{"formula": "zirconium tantalum silicide ZrTaSi2", "sg": "No. 26", "xc": "PBEsol", "density of states N(E) averaged over approximately EF ± 0.4 eV [states/eV per atom]": 0.446, "isotropic shear modulus μ (Hill approximation) [GPa]": 101.8, "aggregate Young's modulus Y (VRH) [GPa]": 257.0, "highest phonon frequency at q = 0 for the cell used in the calculation [1/cm]": 439.7, "Hill-averaged Poisson ratio": 0.263, "longitudinal sound velocity vl (polycrystalline) [km s⁻¹]": 6.099}
{"formula": "palladium nickel germanide PdNiGe2", "sg": "No. 11", "xc": "HSE06", "density of states N(E) averaged over approximately EF ± 0.4 eV [states/eV per atom]": 0.251}
{"formula": "Y2Ni4GeAs3", "sg": "No. 115", "case": "Co_As (5-fold site), with 8.33% cobalt", "xc": "PBEsol", "density of states N(E) averaged over approximately EF ± 0.4 eV [states/eV per atom]": 0.575, "DOS spin polarization near EF [%]": -10.28, "net spin magnetic moment per cell [μ_B]": 2.19, "largest on-site spin moment [μ_B]": 1.570}
{"formula": "Au8In2SnPbSb4", "sg": "No. 65", "case": "+1.5% shear deformation between [100] and [010]", "xc": "r2SCAN+SOC", "density of states N(E) averaged over approximately EF ± 0.4 eV [states/eV per atom]": 0.412}
{"formula": "Y2Pd5Ag", "sg": "I4/mmm", "case": "neutral Y-on-Pd antisite (next to 8 Pd and 4 Y), 32-atom cell", "xc": "PBEsol", "density of states N(E) averaged over approximately EF ± 0.4 eV [states/eV per atom]": 0.279}
{"formula": "intermetallic Y2ScZn6Al6", "sg": "No. 69", "case": "uniaxially strained by +2.4% along [001], zero transverse strain", "xc": "HSE06", "density of states N(E) averaged over approximately EF ± 0.4 eV [states/eV per atom]": 0.235, "E_strain [meV/atom]": 5.166, "σ_uniaxial (tensile > 0) [GPa]": 3.534}
{"formula": "intermetallic Au2Cu7Sn3", "sg": "No. 156", "case": "cell parameters taken from Ni2Cu7Sn3", "xc": "PBEsol", "density of states N(E) averaged over approximately EF ± 0.4 eV [states/eV per atom]": 0.208}
{"formula": "beta-molybdenum digermanide", "case": "Pt_Ge, 1 out of 18", "xc": "rVV10", "density of states N(E) averaged over approximately EF ± 0.4 eV [states/eV per atom]": 0.410}